Simulation summary

| Formula | Space group | Theory | Remark | Result |
|---|---|---|---|---|
| TaWC | P3m1 | r2SCAN | - | volume of the conventional unit cell (Z = 1) 39.27 Å³ |
| RbZnScF₆ | Imma | r2SCAN | - | volume of the conventional unit cell (36 atoms) 596.2 Å³ |
| Hf₂ZrNbN₃ | R3m | r2SCAN | - | volume of the conventional unit cell (hexagonal axes, 21 atoms) 276.0 Å³ |
| FePO4 | P6422 | PBEsol | not the ground state | volume of the conventional unit cell (18 atoms) 289.2 Å³ |
| cubic Laves phase yttrium dialuminide | - | AM05 | - | volume of the conventional unit cell 475.8 Å³; number of formula units Z 8 |
| MgCdSTe | P3m1 | r2SCAN | - | volume of the conventional unit cell 116.4 Å³; number of formula units Z 1 |
| calcium thiogallate | Cccm | PET-OMAD-S (machine-learned potential) | - | volume of the conventional unit cell (Z = 4) 598.3 Å³ |
| zinc silicofluoride | Fm3̄m | PBEsol | - | volume of the conventional unit cell 408.4 Å³; number of atoms in the cell 32; volume per atom 12.76 Å³ |
| CaRuN2 | R3m | rev-vdW-DF2 | - | volume of the conventional unit cell (hexagonal axes) 172.2 Å³; number of formula units Z 3 |
| Sc₃CoAl₃Ge₂ | P6̄2m | r2SCAN | - | volume of the conventional unit cell 151.0 Å³; number of atoms in the cell 9 |
| PdSn | Pnma | SevenNet-l3i5 (machine-learned potential) | - | volume of the conventional unit cell 159.6 Å³; number of formula units Z 4; volume per atom 19.95 Å³ |
| thallium(I) tungstate | P3̄m1 | r2SCAN+rVV10 | - | volume of the conventional unit cell 268.9 Å³; number of formula units Z 2; volume per atom 19.21 Å³ |
| ReSTe | P63mc | PBE+D3(BJ) | - | volume of the conventional unit cell 118.0 Å³; number of formula units Z 2 |
| ordered Ba₀.₅Sr₀.₅ZrO₃ | Imm2 | rigid-ion Morse (force field) | - | volume of the conventional unit cell (20 atoms) 290.5 Å³ |
| Tl3GdI6 | C2 | r2SCAN | - | volume of the conventional unit cell (Z = 2) 964.2 Å³; volume per atom 48.21 Å³ |
| Nb4FeSi | P4/mcc | r2SCAN | - | volume of the conventional unit cell (Z = 2) 194.2 Å³ |
| Pt4B | R-3m | r2SCAN | - | volume of the conventional unit cell (hexagonal axes, 30 atoms) 423.7 Å³ |
| PdCu₂Sb₂ | P6₃/mmc | PBEsol | - | volume of the conventional unit cell 537.9 Å³; number of formula units Z 6; volume per atom 17.93 Å³ |
| Ag₂GaBO₄ | I4̄ | PBEsol | - | volume of the conventional unit cell 178.0 Å³; number of formula units Z 2; volume per atom 11.12 Å³ |
| In₂Cu | Fm3̄m | PBEsol | - | volume of the conventional unit cell (Z = 4) 245.6 Å³; volume per atom 20.47 Å³ |
| Ge3Si2C3 | Fmm2 | LDA | - | volume of the conventional unit cell 412.1 Å³; number of formula units Z 4; volume per atom 12.88 Å³ |
| Mg₂Zn₅O₇ | R3m | MACE-MPA-0+D3(BJ) (machine-learned potential) | - | volume of the conventional unit cell (hexagonal axes) 507.9 Å³; number of formula units Z 3; volume per atom 12.09 Å³ |
| Rb4AuBr2Cl | P2/m | r2SCAN | - | volume of the conventional unit cell (8 atoms) 322.7 Å³ |
| cubic CsCdCl3 | Pm-3m | PBEsol | - | volume of the conventional unit cell 141.3 Å³; number of formula units Z 1 |
| ordered Fe₅Si₀.₅Ge₀.₅ | C2/m | HSE06 | doubtful | volume of the conventional unit cell 296.2 Å³; number of atoms in the cell 24 |
| thiospinel Ni₂CoS₄ | Fd3̄m | r2SCAN | - | volume of the conventional unit cell 858.5 Å³; number of atoms in the cell 56 |
| LiH6AsO6 | P3 | PBEsol | - | volume of the conventional unit cell (14 atoms) 99.54 Å³ |
| SrSb₂S₄ | P2₁/c | r2SCAN+rVV10 | - | volume of the conventional unit cell (56 atoms) 1409 Å³ |
| Y₄CdS₂ | Cmcm | r2SCAN | - | volume of the conventional unit cell (Z = 4) 701.4 Å³ |
| TaMoS₃Se | Pmc2₁ | r2SCAN+rVV10 | - | volume of the conventional unit cell (Z = 2) 235.0 Å³ |
| ScLaNi₄ | F4̄3m | r2SCAN | - | volume of the conventional unit cell (24 atoms) 356.7 Å³ |
| NdDyTe₂ | P6₃mc | r2SCAN+rVV10 | - | volume of the conventional unit cell (8 atoms) 241.6 Å³ |